Calculated properties

1. YScIr2 [Fm-3m]: DFT (r2SCAN) plasma frequency 3.82 eV, rms Fermi velocity 5.33 ×10⁵ m/s, resistivity times mean free path 19.9 ×10⁻¹⁶ Ω m²
2. monoclinic Sc3Te [P2_1/m, #11]: DFT (r2SCAN) plasma frequency 1.69 eV, rms Fermi velocity 2.28 ×10⁵ m/s, resistivity times mean free path 41.3 ×10⁻¹⁶ Ω m², lowest plasma frequency 0.90 eV, highest plasma frequency 2.59 eV, resistivity times mean free path along best axis 18.2 ×10⁻¹⁶ Ω m²
3. monoclinic FePd2Pt8 [C2/m, #12]: DFT (r2SCAN) plasma frequency 4.03 eV, rms Fermi velocity 3.02 ×10⁵ m/s, resistivity times mean free path 11.1 ×10⁻¹⁶ Ω m², lowest plasma frequency 3.81 eV, highest plasma frequency 4.23 eV, resistivity times mean free path along best axis 10.7 ×10⁻¹⁶ Ω m²
4. Sc5As4Te [Immm]: DFT (r2SCAN) plasma frequency 3.06 eV, rms Fermi velocity 6.01 ×10⁵ m/s, resistivity times mean free path 32.6 ×10⁻¹⁶ Ω m², lowest plasma frequency 2.45 eV, highest plasma frequency 3.46 eV, resistivity times mean free path along best axis 26.6 ×10⁻¹⁶ Ω m²
5. Ti6GaSn2 [P-62m]: DFT (r2SCAN) plasma frequency 1.63 eV, rms Fermi velocity 1.60 ×10⁵ m/s, resistivity times mean free path 33.3 ×10⁻¹⁶ Ω m², lowest plasma frequency 1.35 eV, highest plasma frequency 2.07 eV, resistivity times mean free path along best axis 21.1 ×10⁻¹⁶ Ω m²
6. WCoNi2 [I-4m2]: DFT (r2SCAN) plasma frequency 4.02 eV, rms Fermi velocity 3.41 ×10⁵ m/s, resistivity times mean free path 11.5 ×10⁻¹⁶ Ω m², lowest plasma frequency 3.41 eV, highest plasma frequency 4.29 eV, resistivity times mean free path along best axis 10.3 ×10⁻¹⁶ Ω m²
7. orthorhombic Ba2Au5Al5 [Amm2, #38]: DFT (r2SCAN) plasma frequency 3.01 eV, rms Fermi velocity 4.91 ×10⁵ m/s, resistivity times mean free path 28.7 ×10⁻¹⁶ Ω m², lowest plasma frequency 2.78 eV, highest plasma frequency 3.14 eV, resistivity times mean free path along best axis 26.2 ×10⁻¹⁶ Ω m²
8. monoclinic Tl2CaIrO6 [P2_1/c, #14]: DFT (r2SCAN) plasma frequency 1.67 eV, rms Fermi velocity 2.70 ×10⁵ m/s, resistivity times mean free path 54.1 ×10⁻¹⁶ Ω m², lowest plasma frequency 1.42 eV, highest plasma frequency 1.81 eV, resistivity times mean free path along best axis 46.0 ×10⁻¹⁶ Ω m²
9. Ba3Pt8Ag [R3m]: DFT (r2SCAN) plasma frequency 3.92 eV, rms Fermi velocity 4.31 ×10⁵ m/s, resistivity times mean free path 15.5 ×10⁻¹⁶ Ω m², lowest plasma frequency 3.83 eV, highest plasma frequency 4.11 eV, resistivity times mean free path along best axis 13.4 ×10⁻¹⁶ Ω m²
10. rhombohedral Ba2LaRh9 [R-3m, #166]: DFT (r2SCAN) plasma frequency 3.25 eV, rms Fermi velocity 2.92 ×10⁵ m/s, resistivity times mean free path 15.3 ×10⁻¹⁶ Ω m², lowest plasma frequency 2.12 eV, highest plasma frequency 3.69 eV, resistivity times mean free path along best axis 12.5 ×10⁻¹⁶ Ω m²
11. tetragonal TiSiTe [P4/nmm, #129]: r²SCAN+rVV10 plasma frequency 3.26 eV, rms Fermi velocity 5.38 ×10⁵ m/s, resistivity times mean free path 26.0 ×10⁻¹⁶ Ω m², lowest plasma frequency 1.22 eV, highest plasma frequency 3.90 eV, resistivity times mean free path along best axis 18.6 ×10⁻¹⁶ Ω m²
12. hexagonal MgRhGa [P-62m, #189]: DFT (r2SCAN) plasma frequency 5.19 eV, rms Fermi velocity 6.89 ×10⁵ m/s, resistivity times mean free path 13.3 ×10⁻¹⁶ Ω m², lowest plasma frequency 5.09 eV, highest plasma frequency 5.25 eV, resistivity times mean free path along best axis 13.2 ×10⁻¹⁶ Ω m²
13. hexagonal Sc5Pb3 [P6_3/mcm, #193]: DFT (r2SCAN) plasma frequency 1.52 eV, rms Fermi velocity 1.94 ×10⁵ m/s, resistivity times mean free path 43.5 ×10⁻¹⁶ Ω m², lowest plasma frequency 1.47 eV, highest plasma frequency 1.61 eV, resistivity times mean free path along best axis 36.6 ×10⁻¹⁶ Ω m²
14. monoclinic Ti2CoPt [P2/m, #10]: DFT (r2SCAN) plasma frequency 2.83 eV, rms Fermi velocity 2.71 ×10⁵ m/s, resistivity times mean free path 18.6 ×10⁻¹⁶ Ω m², lowest plasma frequency 1.86 eV, highest plasma frequency 3.80 eV, resistivity times mean free path along best axis 11.4 ×10⁻¹⁶ Ω m²
15. HfNb3Al2C2 [P3m1]: DFT (r2SCAN) plasma frequency 3.53 eV, rms Fermi velocity 4.39 ×10⁵ m/s, resistivity times mean free path 19.6 ×10⁻¹⁶ Ω m², lowest plasma frequency 2.07 eV, highest plasma frequency 4.06 eV, resistivity times mean free path along best axis 15.4 ×10⁻¹⁶ Ω m²
16. RhPtCu6 [P4/mmm]: DFT (r2SCAN) plasma frequency 5.49 eV, rms Fermi velocity 4.58 ×10⁵ m/s, resistivity times mean free path 8.51 ×10⁻¹⁶ Ω m²
17. orthorhombic MoCrIr2 [Pmm2, #25]: DFT (r2SCAN) plasma frequency 4.69 eV, rms Fermi velocity 4.60 ×10⁵ m/s, resistivity times mean free path 11.1 ×10⁻¹⁶ Ω m², lowest plasma frequency 3.15 eV, highest plasma frequency 5.37 eV, resistivity times mean free path along best axis 8.21 ×10⁻¹⁶ Ω m²
18. Ta3Mn2Ru [P4/mmm]: DFT (r2SCAN) plasma frequency 3.97 eV, rms Fermi velocity 5.06 ×10⁵ m/s, resistivity times mean free path 16.9 ×10⁻¹⁶ Ω m², lowest plasma frequency 3.19 eV, highest plasma frequency 4.31 eV, resistivity times mean free path along best axis 14.7 ×10⁻¹⁶ Ω m²
19. tetragonal La2Rh4SnAs3 [P-4m2, #115]: DFT (r2SCAN) plasma frequency 3.42 eV, rms Fermi velocity 3.42 ×10⁵ m/s, resistivity times mean free path 15.7 ×10⁻¹⁶ Ω m², lowest plasma frequency 2.69 eV, highest plasma frequency 3.73 eV, resistivity times mean free path along best axis 13.6 ×10⁻¹⁶ Ω m²
20. orthorhombic CaLaSi3 [Cmcm, #63]: DFT (r2SCAN) plasma frequency 3.12 eV, rms Fermi velocity 4.36 ×10⁵ m/s, resistivity times mean free path 23.4 ×10⁻¹⁶ Ω m², lowest plasma frequency 2.34 eV, highest plasma frequency 4.06 eV, resistivity times mean free path along best axis 14.8 ×10⁻¹⁶ Ω m²
21. monoclinic Pt2Te3S [C2/m, #12]: r²SCAN+rVV10 plasma frequency 1.71 eV, rms Fermi velocity 3.79 ×10⁵ m/s, resistivity times mean free path 67.3 ×10⁻¹⁶ Ω m², lowest plasma frequency 1.45 eV, highest plasma frequency 1.84 eV, resistivity times mean free path along best axis 60.4 ×10⁻¹⁶ Ω m²
22. tetragonal Pd3CuBe2 [P4/mmm, #123]: DFT (r2SCAN) plasma frequency 6.47 eV, rms Fermi velocity 9.09 ×10⁵ m/s, resistivity times mean free path 11.5 ×10⁻¹⁶ Ω m², lowest plasma frequency 6.38 eV, highest plasma frequency 6.65 eV, resistivity times mean free path along best axis 9.54 ×10⁻¹⁶ Ω m²
23. triclinic Ca13Mg2 [P-1, #2]: DFT (r2SCAN) plasma frequency 3.16 eV, rms Fermi velocity 3.70 ×10⁵ m/s, resistivity times mean free path 19.8 ×10⁻¹⁶ Ω m², lowest plasma frequency 2.90 eV, highest plasma frequency 3.53 eV, resistivity times mean free path along best axis 16.1 ×10⁻¹⁶ Ω m²
24. orthorhombic TiCuAl [Cmcm, #63]: DFT (r2SCAN) plasma frequency 3.79 eV, rms Fermi velocity 4.09 ×10⁵ m/s, resistivity times mean free path 15.0 ×10⁻¹⁶ Ω m², lowest plasma frequency 2.98 eV, highest plasma frequency 4.49 eV, resistivity times mean free path along best axis 11.5 ×10⁻¹⁶ Ω m²
25. orthorhombic SrLa2Pd4Ge4 [Immm, #71]: DFT (r2SCAN) plasma frequency 3.54 eV, rms Fermi velocity 4.00 ×10⁵ m/s, resistivity times mean free path 16.8 ×10⁻¹⁶ Ω m², lowest plasma frequency 2.81 eV, highest plasma frequency 3.90 eV, resistivity times mean free path along best axis 13.2 ×10⁻¹⁶ Ω m²
26. monoclinic La3Pd2Sb4 [C2/m, #12]: r²SCAN+rVV10 plasma frequency 2.58 eV, rms Fermi velocity 4.57 ×10⁵ m/s, resistivity times mean free path 35.6 ×10⁻¹⁶ Ω m², lowest plasma frequency 2.22 eV, highest plasma frequency 2.99 eV, resistivity times mean free path along best axis 26.9 ×10⁻¹⁶ Ω m²
27. trigonal Rh3CuGa2 [P-3m1, #164]: DFT (r2SCAN) plasma frequency 5.43 eV, rms Fermi velocity 5.79 ×10⁵ m/s, resistivity times mean free path 10.5 ×10⁻¹⁶ Ω m², lowest plasma frequency 4.56 eV, highest plasma frequency 5.81 eV, resistivity times mean free path along best axis 9.54 ×10⁻¹⁶ Ω m²
28. rhombohedral Sc4Pd3Sn [R-3m, #166]: DFT (r2SCAN) plasma frequency 4.21 eV, rms Fermi velocity 4.47 ×10⁵ m/s, resistivity times mean free path 12.9 ×10⁻¹⁶ Ω m², lowest plasma frequency 3.68 eV, highest plasma frequency 4.46 eV, resistivity times mean free path along best axis 11.6 ×10⁻¹⁶ Ω m²
29. rhombohedral Y2Pt6CuB [R-3m, #166]: DFT (r2SCAN) plasma frequency 3.65 eV, rms Fermi velocity 4.85 ×10⁵ m/s, resistivity times mean free path 18.7 ×10⁻¹⁶ Ω m², lowest plasma frequency 3.10 eV, highest plasma frequency 3.89 eV, resistivity times mean free path along best axis 16.1 ×10⁻¹⁶ Ω m²
30. monoclinic NiPt2 [P2_1/c, #14]: DFT (r2SCAN) plasma frequency 4.74 eV, rms Fermi velocity 3.82 ×10⁵ m/s, resistivity times mean free path 10.2 ×10⁻¹⁶ Ω m², lowest plasma frequency 4.30 eV, highest plasma frequency 5.04 eV, resistivity times mean free path along best axis 9.08 ×10⁻¹⁶ Ω m²
31. monoclinic Ca8Cu2Au [Cm, #8]: DFT (r2SCAN) plasma frequency 2.59 eV, rms Fermi velocity 3.18 ×10⁵ m/s, resistivity times mean free path 25.1 ×10⁻¹⁶ Ω m², lowest plasma frequency 2.40 eV, highest plasma frequency 2.70 eV, resistivity times mean free path along best axis 23.4 ×10⁻¹⁶ Ω m²
32. tetragonal cobalt monoselenide [P4/nmm, #129]: r²SCAN+rVV10 plasma frequency 2.17 eV, rms Fermi velocity 2.09 ×10⁵ m/s, resistivity times mean free path 23.9 ×10⁻¹⁶ Ω m², lowest plasma frequency 1.69 eV, highest plasma frequency 2.37 eV, resistivity times mean free path along best axis 20.1 ×10⁻¹⁶ Ω m²